Computed values

Within r²SCAN+rVV10, Bi6WO12 in R-3 is found to have a sum of the 0 K compliance matrix elements S11 and S12 of 6.27 1/TPa, an elastic compliance constant s13 at T = 0 K of -1.37 1/TPa and an elastic compliance constant s33 at T = 0 K of 5.48 1/TPa.
MnWO4 in P2/c (at 300 K) was studied in r²SCAN+U, where its lattice thermal conductivity equals 5.4 W m⁻¹ K⁻¹, its κL (isotopically pure) equals 5.5 W m⁻¹ K⁻¹, its κL at 100 nm grain size equals 4.1 W m⁻¹ K⁻¹, its thermal diffusivity α (lattice only) equals 2.0 mm²/s, its isochoric heat capacity per unit volume equals 2.68 MJ/(m³ K) and its Cv-weighted anharmonic phonon linewidth as % of frequency equals 1.9.
tetragonal Sr4AsP2 in #122 was studied in r²SCAN+rVV10, where its product of resistivity and electron mean free path along the least favourable axis equals 34.9 ×10⁻¹⁶ Ω m².
Within r²SCAN+rVV10, orthorhombic C2H3Cl3GaN in #62 is found to have a mean Bader basin volume V_Bader of Ga of 10.7 Å3, a mean Bader basin volume V_Bader of C of 9.9 Å3, a mean Bader basin volume V_Bader of N of 21.2 Å3, a mean Bader basin volume V_Bader of H of 5.9 Å3 and a mean Bader basin volume V_Bader of Cl of 35.5 Å3.
Within PET-MAD-S 1.6 (machine-learned potential), cubic IrAuIn2 in #225 is found to have an atomic volume of 18 Å³ per atom.
Within r²SCAN+rVV10, monoclinic Co2GeTa4Se12 in #12 is found to have a number of 4p electrons per selenium atom in filled states of 4.3 and an occupied Se 4p band center relative to the Fermi level of -3.38 eV.
N on O's site next to a vacancy of O in rutile SnO2 in P42/mnm was studied in PBE0, where its E_bind (positive means attraction) for N_O (q = 0) + V_O (q = +2) → (N_O-V_O) (q = +2) equals 0.35 eV and its E_bind (positive means attraction) for N_O (q = 0) + V_O (q = +1) → (N_O-V_O) (q = +1) equals 1.39 eV.
cubic Sc2O3 in #206 was studied in r²SCAN+D3, where its formation energy per atom equals -3.9 eV/atom. Measurements on it find a formation enthalpy of -1909 kJ/mol (C-type (bcc), 298.15 K).
Within r2SCAN, monoclinic ordered Pb2AsCl0.5Br0.5 in #10 is found to have a formation energy per atom of -0.6 eV/atom.
The Tl vacancy (V_Tl) in trigonal TlPt2Se3 in #164 (in the growth that favours it most) was studied in r²SCAN with HSE06 band edges, where its E_form at the VBM (q = 0) equals 0.44 eV and its E_form at the VBM (q = -1) equals 0.45 eV.
Within r2SCAN, monoclinic YAg4Zn in #12 is found to have a reflectance at 450 nm of 56 %, a reflectance at 550 nm of 61 %, a reflectance at 633 nm of 63 % and a reflectance at 650 nm of 64 %.
Within r²SCAN+DMFT at 600 K with a fixed double counting, paramagnetic, hexagonal WCo7 in #187 (double counting: fixed, kelvin: 600) is found to have a paramagnetic DMFT band gap of 0.0 eV.